Calculated properties

[r²SCAN] U₂Ru₂Sn in P4/mbm: reflectance (λ = 450 nm) = 58 %, reflectance (λ = 550 nm) = 60 %, reflectance (λ = 633 nm) = 60 %, reflectance (λ = 650 nm) = 60 %